Task: estimate the DFT-PBEsol result for SnGeSi₄N₈ (Pm).
Answer: volume of the unit cell 163.7 Å³, number of formula units Z 1 and volume per atom 11.69 Å³

Task: estimate the MACE-MPA-0 (machine-learned potential) result for Mo₃Co₃W₂ (C2).
Answer: cell volume V (Z = 2) 221.2 Å³

Task: estimate the DFT (LDA) result for Bi (P63/mmc).
Answer: unit cell volume 58.69 Å³, number of atoms in the cell 2 and volume per atom 29.35 Å³

Q: What does r2SCAN+rVV10 give for orthorhombic palladium diselenide?
A: The cell volume V (Z = 4) is 262.3 Å³.

Q: What does HISS give for ScAlN₂ (C2/m)?
A: The unit-cell volume is 234.7 Å³ and the number of formula units Z is 6.

Task: estimate the DFT-PBEsol result for Ru₃ULa₂ (P6₃/mmc).
Answer: volume of the conventional unit cell 240.8 Å³ and number of atoms in the cell 12

Q: What does rev-vdW-DF2+U give for CrLu₂O₆ (I4̄2m)?
A: The unit-cell volume (Z = 2) is 233.4 Å³.

Task: estimate the PET-MAD-S 1.6 (machine-learned potential) result for GeSb₂S₄ (I4̄m2).
Answer: cell volume V 325.1 Å³ and number of formula units Z 2